Within r²SCAN, Ta2NbBi (space group P4/nmm, no. 129) is found to have a volume of the conventional unit cell of 172.5 Å³, a number of formula units Z of 2 and a volume per atom of 21.56 Å³.
Sr2Pt6GeP (space group Pmmn) was studied in r²SCAN, where its conventional cell volume equals 394.6 Å³, its number of formula units Z equals 2 and its volume per atom equals 19.73 Å³.
fcc Cu was studied in PBE, where its cell volume V equals 47.39 Å³ and its number of atoms in the cell equals 4.
Within MACE-MPA-0+D3(BJ) (machine-learned potential), BaAl2HfO6 (space group P4/mmm) is found to have a unit cell volume of 106.2 Å³, a number of atoms in the cell of 10 and a volume per atom of 10.62 Å³.
Within PBEsol, TlNiGaF6 (space group P312, no. 149) is found to have a unit cell volume (9 atoms) of 142.9 Å³.
OsAl2 (space group I4/mmm) was studied in rSCAN, where its unit cell volume equals 82.64 Å³ and its number of atoms in the cell equals 6.
PbSn2C3 (space group P3m1, no. 156) was studied in PBE+D3, where its unit-cell volume equals 102.5 Å³ and its number of formula units Z equals 1.
Within PET-OMAD-S (machine-learned potential), CSn2 (space group Imma, no. 74) is found to have a cell volume of 243.6 Å³, a number of atoms in the cell of 12 and a volume per atom of 20.30 Å³.
Within TPSS, K2NiF6 (space group Fm-3m) is found to have a conventional cell volume of 562.7 Å³ and a number of formula units Z of 4.
Within RPBE, VMoN2 (space group Imm2, no. 44) is found to have a conventional cell volume (Z = 2) of 76.85 Å³ and a volume per atom of 9.606 Å³.
W3Ta3B2P2 (space group Amm2, no. 38) was studied in PET-OMAD-S (machine-learned potential), where its unit-cell volume equals 262.0 Å³ and its number of formula units Z equals 2.
dhcp Al was studied in PBEsol, where its unit-cell volume equals 65.19 Å³, its number of atoms in the cell equals 4 and its volume per atom equals 16.30 Å³.
TaIrPtZn (space group I-4m2) was studied in PBEsol, where its volume of the unit cell (Z = 2) equals 118.2 Å³.
CaBe2GeSi (space group I4mm) was studied in PBE, where its unit cell volume equals 156.1 Å³ and its number of atoms in the cell equals 10.
Within PBE, Ba2SrZr3O9 (space group Pmm2, no. 25) is found to have a volume of the unit cell of 223.9 Å³, a number of formula units Z of 1 and a volume per atom of 14.93 Å³.
MnFePt (space group Cm) was studied in PET-OMat-S (machine-learned potential) (remark: doubtful), where its unit cell volume equals 83.82 Å³, its number of formula units Z equals 2 and its volume per atom equals 13.97 Å³.
chalcopyrite CuGaS2 was studied in r²SCAN, where its conventional cell volume equals 297.6 Å³ and its number of formula units Z equals 4.
TaV2C2 (space group Immm, no. 71) was studied in HSE06, where its unit cell volume (Z = 2) equals 111.8 Å³.
Within PBE, BaFe2Al2 (space group C2/c, no. 15) is found to have a volume of the conventional unit cell (20 atoms) of 424.6 Å³ and a volume per atom of 21.23 Å³.
Sr3Lu4O9 (space group R32, no. 155) was studied in SevenNet-l3i5 (machine-learned potential), where its unit cell volume (hexagonal axes, Z = 3) equals 742.5 Å³.
Ca4Ga3 (space group R-3m) was studied in r²SCAN, where its unit cell volume (hexagonal axes) equals 581.9 Å³ and its number of atoms in the cell equals 21.
W2Ru5Pt (space group Amm2) was studied in LDA, where its cell volume equals 221.2 Å³ and its number of formula units Z equals 2.
Li2Ga3AsTe4 (space group Cmc21, no. 36) was studied in r²SCAN+rVV10, where its unit-cell volume equals 1110 Å³ and its number of formula units Z equals 4.
Ti2MoAl (space group Fm-3m, no. 225) was studied in r²SCAN, where its unit cell volume (16 atoms) equals 254.1 Å³ and its volume per atom equals 15.88 Å³.
Within r²SCAN, V4ZnAlN2 (space group P-6m2, no. 187) is found to have a unit-cell volume (8 atoms) of 93.12 Å³ and a volume per atom of 11.64 Å³.
Within MEAM (force field), Mn2Fe3Ni5 (space group P4/mmm, no. 123) is found to have a volume of the conventional unit cell of 115.8 Å³, a number of atoms in the cell of 10 and a volume per atom of 11.57 Å³.
Sr2CoVO6 (space group Fm-3m) was studied in r²SCAN, where its conventional cell volume equals 436.2 Å³ and its number of atoms in the cell equals 40.
Within r²SCAN, Li2PtSi3 (space group Cmcm, no. 63) is found to have a unit cell volume (24 atoms) of 351.6 Å³ and a volume per atom of 14.65 Å³.
CaIr2Ga2 (space group P4/nmm, no. 129) was studied in r²SCAN, where its cell volume equals 181.7 Å³ and its number of formula units Z equals 2.
Within r²SCAN, HfFePt2 (space group P4/mmm) is found to have a volume of the unit cell (4 atoms) of 61.76 Å³.
Al3P2Sb (space group P3m1, no. 156) was studied in r²SCAN, where its cell volume equals 139.5 Å³ and its number of formula units Z equals 1.
Within r²SCAN, B2 MnPd (remark: not the ground state) is found to have a conventional cell volume (Z = 1) of 30.17 Å³ and a volume per atom of 15.08 Å³.